Calculated properties

VSc3O (P4/mmm) / r²SCAN / cell volume: 87.85 Å³ / number of formula units Z: 1 / volume per atom: 17.57 Å³
Zn2Cd4MgCa3 (P4/mbm) / GGA-PBEsol / cell volume: 454.2 Å³ / number of formula units Z: 2 / volume per atom: 22.71 Å³
RhCaAs (P213) / WC / cell volume (Z = 4): 256.9 Å³ / volume per atom: 21.41 Å³
InCdCl3 (R3m) / r2SCAN+rVV10 / cell volume (hexagonal axes): 416.1 Å³ / number of formula units Z: 3 / volume per atom: 27.74 Å³
As3GaN4 (P3m1) / SevenNet-l3i5 (machine-learned potential) / cell volume (Z = 1): 123.8 Å³
CaRu2As2 (I4/mmm) / r²SCAN / cell volume (10 atoms): 181.0 Å³
GaMgGeN3 (P21) / HSE / cell volume: 139.1 Å³ / number of atoms in the cell: 12 / volume per atom: 11.59 Å³
Sn2RbKSO2 (C2/m) / MACE-MPA-0 (machine-learned potential) / cell volume: 382.6 Å³ / number of formula units Z: 2
montebrasite (LiAlPO5H) / r2SCAN+D3 / cell volume (Z = 2): 158.6 Å³
Ag2LaSrSb2 (P-3m1) / GGA-PBEsol / cell volume (6 atoms): 160.4 Å³ / volume per atom: 26.74 Å³
Zn2MgSeTe2 (P3m1) / TPSSh / cell volume (Z = 1): 168.7 Å³
CoCN2 (P63/mmc) / r²SCAN / cell volume (8 atoms): 81.28 Å³
sulvanite NbCu3S4 / r2SCAN-L / cell volume (8 atoms): 166.6 Å³
Ga2Au2Mg (P63/mmc) / r²SCAN / cell volume: 196.3 Å³ / number of atoms in the cell: 10
ordered Sc0.5In0.5N (P4/mmm) / GGA-PBEsol / cell volume (4 atoms): 47.76 Å³ / volume per atom: 11.94 Å³
LiMgSb (P63mc) / r2SCAN+rVV10 / cell volume: 144.4 Å³ / number of formula units Z: 2
Al2AgNiRu (I4mm) / MACE-MPA-0 (machine-learned potential) / cell volume: 143.3 Å³ / number of formula units Z: 2
CmFeB (P4/nmm) / r²SCAN / cell volume (6 atoms): 96.72 Å³
ordered BiTeI0.75Cl0.25 (Cm) / PET-OMat-S+D3(BJ) (machine-learned potential) / cell volume: 873.2 Å³ / number of atoms in the cell: 24
Au2Sr2GeSi (P4mm) / PET-OMat-S (machine-learned potential) / cell volume: 150.6 Å³ / number of formula units Z: 1
hexagonal GaYO3 (P63cm) / HSE / cell volume: 367.5 Å³ / number of atoms in the cell: 30
ordered Sc0.5Al0.5N (R3m) / GGA-PBEsol / cell volume (hexagonal axes, 12 atoms): 148.3 Å³
PbGa3Zn2Sr2Ba3 (P-6m2) / r²SCAN / cell volume (11 atoms): 334.1 Å³
EuKO2 (I-42d) / GGA-PBE / cell volume (16 atoms): 346.4 Å³ / volume per atom: 21.65 Å³
ZrSbH3 (Cmcm) / PET-OMat-S (machine-learned potential) / cell volume: 240.7 Å³ / number of atoms in the cell: 20 / volume per atom: 12.04 Å³
ordered LiCa2Zn0.5Cd0.5 (R-3m) / LDA / cell volume (hexagonal axes): 598.7 Å³ / number of atoms in the cell: 24
In3Li (Pm-3m) / GGA-PBEsol / cell volume (Z = 1): 89.66 Å³
Ga3As2P (P3m1) / GGA-PBEsol / cell volume (Z = 1): 130.7 Å³
GeSiC (P3m1) / HSE / cell volume: 84.23 Å³ / number of formula units Z: 2
BiLa2 (I4/mmm) / r2SCAN+rVV10 / cell volume (Z = 4): 406.3 Å³
Sn2Ge (Fm-3m) / LDA / cell volume: 314.0 Å³ / number of formula units Z: 4 / volume per atom: 26.17 Å³
Na2TiV2Se6 (P-1) / r²SCAN / cell volume (22 atoms): 488.0 Å³